Computed values

With r2SCAN, we obtain for the 155Gd Mössbauer spectrum of Zn3Ni2Gd4 [No. 10] an average Mössbauer isomer shift (IS) referenced to a source in a matrix of SmPd3 of 0.18 mm/s.